Task: estimate the r2SCAN meta-GGA result for CoV2O4(OH) [Cc].
Answer: magnetic moment 0.00 μB/formula unit

Task: estimate the r2SCAN meta-GGA result for FeS₈Ti₄ [C2/m].
Answer: magnetic moment per formula unit 2.39 μB

Q: What does r2SCAN meta-GGA give for HoS [Fm-3m] (remark: 4f moments left out)?
A: The magnetic moment per formula unit is 0.00 μB.

Q: What does r2SCAN meta-GGA give for perovskite CaO₃Sn?
A: The magnetic moment is 0.00 μB per formula unit.

Q: What does r2SCANh give for Mo₃Se₂Te₂Zn [P1]?
A: The total magnetic moment is 0.00 μB per formula unit.

Task: estimate the r2SCAN+U result for Mg₄NiO₅ [I4/mmm].
Answer: net magnetic moment 0.00 μB per formula unit

Task: estimate the r2SCAN+U result for Ba₂MoO₄ [Immm].
Answer: total moment μ_tot 0.00 μB per formula unit

Q: What does DFT-LDA give for Sr3NbFe2S9 [P-3m1] (remark: another spin order may be lower)?
A: The net magnetic moment is 6.69 μB per formula unit.

Q: What does DFT (PBE) give for P₂PaSr₂ [R-3m]?
A: The net magnetic moment is 0.00 μB/formula unit.

Task: estimate the r2SCAN meta-GGA result for CuKLu₂S₄ [Cmcm].
Answer: magnetic moment 0.00 μB/formula unit

Task: estimate the r2SCAN meta-GGA result for B₁₀BePa₂ [I4/mmm].
Answer: total spin moment 0.00 μB per formula unit

Task: estimate the r2SCAN meta-GGA result for 3R-Cl₂Zr.
Answer: total moment μ_tot 0.00 μB per formula unit

Task: estimate the r2SCAN meta-GGA result for Au₂CdGd₂ [P4/mbm].
Answer: magnetic moment 15.12 μB/formula unit

Task: estimate the optB86b-vdW result for S₈SnV₂W [P2/m] (remark: another spin order may be lower).
Answer: magnetic moment 1.88 μB/formula unit

Q: What does DFT (PBE) give for Al₃Rh [Pm-3n]?
A: The magnetic moment is 0.00 μB/formula unit.

Q: What does HSE06 hybrid DFT give for AgInO₈W₂ [P2/c]?
A: The total magnetic moment is 0.00 μB/formula unit.